Compound	Space group	System	Method	Remark	Result	lab value
MgGeIrO6	#163	-	DFT-r2SCAN	-	band gap pressure coefficient -9.5 meV/GPa; theoretical change in band gap per unit volumetric strain 1.23 eV; theoretical slope of the minimum direct gap vs. ln(V/V_0) 1.06 eV; slope of ln(magnetic moment) vs. ln(volume) 0.32; inverse volume compressibility 130 GPa	-
BaSr2MgSe4	Cmcm	-	r2SCAN+rVV10	-	distance between the nearest magnesium and selenium atoms 2.52 Å; distance between the nearest strontium and selenium atoms 3.01 Å; distance between the nearest barium and selenium atoms 3.36 Å	-
breithauptite (NiSb)	P63/mmc	-	DFT-r2SCAN	-	electron-phonon coupling parameter λ_ep 0.28; proportion of the total e-ph coupling strength λ carried by the three lowest-lying branches 42 %; superconducting transition temperature 0.00 K; anisotropic T_c 0.00 K; electronic specific heat coefficient γ including electron-phonon enhancement 2.4 mJ/(K² mol of formula units); Fermi-level density of states g(E_F) summed over spin 0.41 per eV per atom	-
Na3AgU2Se6	#12	-	r2SCAN+rVV10	-	theoretical width of the forbidden gap in the insulating spin sub-band 2.31 eV	-
CaIn2As2	#166	-	HSE06 + spin-orbit coupling	-	intrinsic carrier conc. (T = 300 K) 2.1e+14 per cm³; intrinsic carrier conc. (T = 600 K) 6e+16 per cm³; intrinsic carrier conc. (T = 900 K) 6.9e+17 per cm³	-
ordered Cd0.75Hg0.25S	#38	+0.75% (010) biaxial strain	DFT-HSE06	-	onset energy of strong light absorption (abs. coeff. 10/μm) 3.222 eV; reflectivity R(λ = 589 nm) 19.16 %; real refractive index (589 nm) 2.531; imaginary refractive index (589 nm) 0.234; real refractive index (193 nm) 2.325; imaginary refractive index (193 nm) 1.185	-
Th3MoN6	#36	-	DFT-r2SCAN	-	mean atomic volume 16.1 A^3/atom	-
BaSrMg2Si2	#99	-	DFT-r2SCAN	without LO-TO splitting	highest-frequency Γ mode without LO–TO splitting 296 cm-1	-
CaP3	C2/m	-	DFT-HSE06	-	theoretical band gap E_g 0.95 eV	-
Ca2PbCl6	#162	-	r2SCAN+rVV10	-	electron band mass 1.60 m_e	-
BiInO3	R-3	-	r2SCAN shifted to the HSE06 gap	-	refractive index in the long-wavelength limit 2.31; high-frequency dielectric constant 5.35; real refractive index (589 nm) 2.42; zero-frequency electronic birefringence Δn(0) 0.030; Δn(589 nm) 0.019; Abbe number 15	-
V2MnNi9	#123	-	DFT-r2SCAN	-	theoretical band gap E_g 0.00 eV	-
CeRhAl4Si2	#123	-	DFT-r2SCAN	-	mass density 4.74 g/cm3	-
Y6Si2SeS3	#12	-	DFT-HSE06	-	theoretical band gap E_g 0.00 eV	-
Ba3TiP3	#64	-	r2SCAN+rVV10	-	mean atomic volume 30.6 A^3/atom	-
MnAl	Pm-3m	+1.6% biaxial strain in the (110) plane	DFT (LDA)	without LO-TO splitting	highest-frequency Γ mode without LO–TO splitting 359 cm-1	-
AgC12N2H8Cl	#5	-	r2SCAN+rVV10 and r2SCAN	-	Raman shift of the strongest line 116 cm-1; percent area of the most intense Raman band 18; scattering efficiency of the strongest Raman-active phonon 510 ×10⁻⁹ per cm per sr; summed Raman efficiency ΣS_i (all peaks) 2800 ×10⁻⁹ per cm per sr; average electronic contribution to the dielectric constant 3.56	-
ZrHg3	Pm-3m	-	DFT-r2SCAN	-	Δ_SC 0.25 meV; superconducting gap spread 50 %; London magnetic penetration depth 54 nm; coherence length 240 nm; electronic specific heat coefficient γ including electron-phonon enhancement 13 mJ/(K² mol of formula units); Fermi-level density of states g(E_F) summed over spin 0.82 per eV per atom	-
Ba2LaHfO6	#12	Hf(Ba)^{0} center, 30 atoms per supercell	DFT-PBEsol	-	average DOS within approximately ±0.4 eV of the Fermi level 0.619 states/eV per atom	-
Ca2Pd(PO4)2	#12	mobile holes (h⁺)	r2SCAN + spin-orbit coupling	The holes are so heavy that they may hop rather than move in bands, which the calculation assumes	Seebeck coefficient at 900 K and a carrier concentration of 1e+18 cm⁻³ 816 uV/K; Seebeck coefficient at 900 K and a carrier concentration of 1e+19 cm⁻³ 618 uV/K; Seebeck coefficient at 900 K and a carrier concentration of 1e+20 cm⁻³ 419 uV/K; Seebeck coefficient at 900 K and a carrier concentration of 1e+21 cm⁻³ 217 uV/K	-
K2PtSe2	#36	with the lattice vectors of K2PtS2	DFT-r2SCAN	-	minimum optical phonon frequency ω_min at the Γ point (imaginary modes negative) 20.62 cm-1; direction-averaged optical dielectric constant 5.521; directionally averaged long-wavelength refractive index 2.350	-
VN	#194	-	DFT-r2SCAN	-	mass density 6.11 g/cm3; signed distance to the hull of all other phases (positive above) 112 meV atom⁻¹; crystal binding energy relative to isolated atoms 5.97 eV/atom; total DOS at the Fermi energy 0.34 per eV per atom	VN (B1 rock-salt, Fm-3m): density 6.04 g/cm³ (directly measured, not X-ray); VN (NaCl type, Fm-3m): cohesive energy 6.34 eV per atom
SrGaAlTe4	#125	-	r2SCAN+rVV10	-	hole effective mass in the ab plane 0.57 m_e; effective mass of holes in the c direction 0.73 m_e	-
Li14Mn2Se9	#147	-	r2SCAN shifted to the HSE06 gap	-	direct absorption onset at α = 1 μm⁻¹ 3.87 eV; theoretical onset–gap separation (E_onset − E_gap) 0.32 eV; direct absorption onset at α = 10 μm⁻¹ 4.65 eV; α at 589 nm (direct transitions only) 0.00 per μm; η_max of an ideal 0.5 μm thick solar cell (direct transitions only) 0.2 %	-